Computed values

[PBEsol] AlB2-type YB2, -1.5% isotropic strain within the (10-10) plane: D(E) averaged from about 0.2 eV below to about 0.2 eV above E_F = 0.328 states/eV per atom, mean carrier speed at the Fermi energy = 5.926 10⁵ m/s, free-carrier plasma energy averaged over all directions = 5.291 eV, direction-averaged ρλ = 11.13 10⁻¹⁶ Ω m², strain-induced change in total energy = 7.311 meV/atom, half-trace of the in-plane stress tensor (compression negative) = -6.815 GPa
[PBE] Zr2VCN2 (space group P3m1, trigonal), in the Ti2VCN2 lattice: D(E) averaged from about 0.2 eV below to about 0.2 eV above E_F = 0.314 states/eV per atom